| formula | symmetry | case | method | remark | result |
|---|---|---|---|---|---|
| Mg2CrGa3 | Cmcm | - | r2SCAN | - | quadrupole coupling size (Cr) 3.63 MHz; highest NQR line (Cr) 1.83 MHz |
| Zr2Zn2InAl | P-6m2 | - | r2SCAN | - | field gradient Vzz (Zr) -11.8 ×10²¹ V/m²; field gradient's asymmetry (Zr) 0.00; quadrupole coupling size (Zr) 50.1 MHz; highest NQR line (Zr) 15.0 MHz; field gradient Vzz (In) 8.81 ×10²¹ V/m²; field gradient's asymmetry (In) 0.00 |
| CoRuSi3 | P-4c2 | - | r2SCAN, with independent particles | - | film's extinction coefficient k at 365 nm 1.96; film's refractive index n at 365 nm 3.42 |
| a-Si0.9Ti0.1O1.71N0.19–GaN interface | - | - | r2SCAN with hybrid band edges | a learned potential made the glass | hole barrier 1.283 eV |
| Pt2TeSe3 | C2/m | - | r2SCAN+rVV10 | - | shear modulus 20.0 GPa; Young's modulus 50.9 GPa; Poisson ratio 0.27; density 8.62 g/cm³; hydrostatic bulk modulus 24.8 GPa; universal anisotropy index 6.2 |
| HfZrV2As2 | I4mm | - | r2SCAN | - | reflectance (450 nm) 54 %; reflectance (550 nm) 56 %; reflectance (633 nm) 55 %; reflectance (650 nm) 55 % |
| Ba2ZnMoO6 | Fm-3m | interstitial H, in the growth that favours it most | r2SCAN with HSE06 band edges | further charges may be stable | formation energy with Fermi level at valence band top (charge +1) -1.73 eV; formation energy with Fermi level at valence band top (charge 0) 1.24 eV |
| YScB4 | P6/mmm | calcium substitutional on yttrium, 1 in 9 | r2SCAN | - | lattice constant a 3.213 Å; lattice constant c 7.422 Å; mean distance from the doped site to its 12 nearest neighbours 2.724 Å; change in volume per atom -0.030 % |
| SrRhC2 | P41 | - | r2SCAN | - | wavelength (dip in reflectance) 620 nm; reflectance (dip in reflectance) 31 % |
| TiHf | P4/mmm | - | PBEsol | - | volume 19 Å³ per atom |
| K3Na2AlF9 | P-3m1 | - | r2SCAN | - | reflectance (450 nm) 2 %; reflectance (550 nm) 1 %; reflectance (633 nm) 1 %; reflectance (650 nm) 1 % |
| Sr6Ir5O15 | R32 | - | HSE06 | - | computed band gap 1.4 eV |
| baddeleyite-type hafnia | - | lanthanum substitutional on hafnium paired with a barium substitutional on hafnium | HSE06 | the host may rearrange around Ba_Hf–La_Hf(-1); the host may rearrange around Ba_Hf(0) | binding energy (positive if they attract) (Ba_Hf(0) + La_Hf(-1) → Ba_Hf–La_Hf(-1)) 0.25 eV |
| Ba5Pt2O9 | P321 | Ba_Pt–Pt_Ba double antisite, charge: 0 | r2SCAN | - | energy to exchange two nearby atoms 0.13 eV |
| Nb3VIr4 | P2/m | - | r2SCAN | - | computed band gap with spin-orbit coupling 0.00 eV |
| Ag2MgSnS4 | I-4 | nitrogen substitutional on sulfur | r2SCAN with HSE06 band edges | - | transition level above valence band (0/-1) 0.86 eV; transition level below conduction band (0/-1) 1.06 eV |
| TiPtCu2 | Pmm2 | - | r2SCAN | - | volume 14 Å³ per atom |
| TaPd8 | I4/mmm | - | r2SCAN | - | nearest neighbours (Pd–Pd) 2.71 Å; nearest neighbours (Ta–Pd) 2.73 Å |
| Na3ScCl6 | R-3 | - | BEEF-vdW | - | volume 26 Å³ per atom |
| Ru2NiAl2 | I4mm | -1.2% uniaxial strain along [001] | r2SCAN | - | density of states within about 0.2 eV of the Fermi level 0.982 states/eV per atom; energy relative to the unstrained cell 1.158 meV/atom; uniaxial stress, positive in tension -2.252 GPa |
| Mn3SbTe3 | P63/m | - | r2SCAN+rVV10 | - | states at Fermi level with spin-orbit coupling 0.31 per eV per atom |
| Zr6Pd2Zn | I4/mmm | - | r2SCAN | - | density 7.58 g/cm³; cohesive energy 5.27 eV/atom; states at Fermi level 0.589 per eV per atom |
| W2MoTe4Se2 | P-6m2 | - | r2SCAN+rVV10 | - | electron density of states mass 1.5 m_e; effective density of conduction states at 300 K 4.4e+19 per cm³; distance to the next conduction band 1.14 eV; hole mass 0.76 m_e; hole density of states mass 1.4 m_e; effective density of valence states at 300 K 4.1e+19 per cm³ |
| Ta2Zr2MoP5 | P-6m2 | - | r2SCAN | - | volume 17 Å³ per atom |
| Mg2PdAu | P4/mmm | - | r2SCAN | - | shear modulus 32.9 GPa; Young's modulus 88.9 GPa; Poisson ratio 0.35; density 8.81 g/cm³; hydrostatic bulk modulus 98.4 GPa; universal anisotropy index 3.6 |
| Ag2InGaS4 | I-4 | - | r2SCAN+SOC | The undoped crystal's own electrons and holes change the coefficient by 10 μV/K or more up to 10¹⁸ per cm³ at 900 K, and the second set's often at heavier doping and lower temperature too. Those values hang on the gap, and on giving electrons and holes the same relaxation time. r2SCAN usually makes a gap too narrow. HSE06 gives these bands a gap of 1.83 eV | undoped Seebeck coefficient with scattering by density of states (600 K) -955 μV/K; undoped Seebeck coefficient with scattering by density of states (900 K) -619 μV/K |
| CsZnTiCl6 | C2 | - | r2SCAN+U+rVV10 | - | electron density of states mass 18 m_e; effective density of conduction states at 300 K 1.9e+21 per cm³; distance to the next conduction band of its spin 0.08 eV; hole density of states mass 19 m_e; effective density of valence states at 300 K 2e+21 per cm³; distance to the next valence band of its spin 1.52 eV |
| CuAuAl2S4 | I-42m | - | r2SCAN | - | field gradient Vzz (Cu) -2.93 ×10²¹ V/m²; field gradient's asymmetry (Cu) 0.00; quadrupole coupling size (Cu) 15.6 MHz; highest NQR line (Cu) 7.79 MHz; field gradient Vzz (Al) 1.03 ×10²¹ V/m²; field gradient's asymmetry (Al) 0.00 |
| SrPd5 | P6/mmm | - | r2SCAN | - | elastic constant (C11) 170 GPa; elastic constant (C12) 85.0 GPa; elastic constant (C13) 91.0 GPa; elastic constant (C33) 224 GPa; elastic constant (C44) 52.6 GPa |
| Pd(BF4)F | C2/c | - | r2SCAN+rVV10 shifted to the HSE06 gap | - | onset of direct absorption at 1 per μm 3.20 eV; computed onset above band gap 0.05 eV; onset of direct absorption at 10 per μm 3.99 eV; direct absorption at 589 nm 0.00 per μm; efficiency of an ideal solar cell 0.5 μm thick by direct absorption 2.8 % |
| Ba2PtNiS6 | Fm-3m | - | r2SCAN | - | energy of formation -0.9 eV per atom |
| Sr2ScGeSe5 | Cmc21 | - | HSE06 | - | computed band gap 0.0 eV |